First-principles data

DFT-r2SCAN predicts that Nb2RePtB5 (10-17) (P-3m1, #164) has a work function of 4.63 eV.
DFT-r2SCAN gives Sc6Mg23 (Fm-3m, #225) a computed band gap Eg of 0.00 eV.
DFT-r2SCAN gives Ti3CSe3 (P2_1/m, #11) a C46 of -1.0 GPa.
r²SCAN+U gives MnO2 (Pbcn, #60) an a-axis hole mass mh,a of 1.3 m_e, an effective mass of holes in the b direction of 2.6 m_e and a hole effective mass along c of 2.9 m_e.
DFT-r2SCAN predicts that ScIn2CrS6 (R3) has a me* (∥ ab) of 1.6 m_e and a c-axis electron effective mass of 1.3 m_e.
rVV10 gives Sc3AsSe3Te3 (R3m, #160) a harmonic mean of the directional hole effective masses of 0.339 m_e.
DFT-r2SCAN gives Y3CrS6 (Pnnm, #58) a root-mean-square displacement of Y along one axis at 298 K of 0.079 Å, a root-mean-square displacement of Cr along one axis at 298 K of 0.074 Å and a root-mean-square displacement of S along one axis at 298 K of 0.079 Å.
r²SCAN+U gives ZnNiAlO4 (C2/c, #15) a vibrational Helmholtz energy A_vib at 50 K of 78 meV/atom, a vibrational Helmholtz energy A_vib at 100 K of 77 meV/atom, a vibrational Helmholtz energy A_vib at 200 K of 71 meV/atom, a vibrational Helmholtz energy A_vib at 298 K of 59 meV/atom, a vibrational Helmholtz energy A_vib at 600 K of -10 meV/atom and a vibrational Helmholtz energy A_vib at 1000 K of -158 meV/atom.